{"formula": "Cd3ZnTe4", "sg": "Pmc21", "case": "neutral Te vacancy (site 4 of 4), 32-atom cell, from the pure elements", "xc": "DFT (LDA)", "remark": "doubtful: it includes the strain energy of another functional's geometry", "formation enthalpy [eV]": 3.05}
{"formula": "Ga2Pt2Sr", "sg": "P4/nmm, no. 129", "xc": "DFT (r2SCAN)", "V_zz(Sr) [×10²¹ V/m²]": 1.22, "Sr-site field-gradient asymmetry parameter": 0.00, "magnitude of the Sr quadrupole coupling constant [MHz]": 8.96, "frequency of the uppermost Sr NQR line [MHz]": 1.49}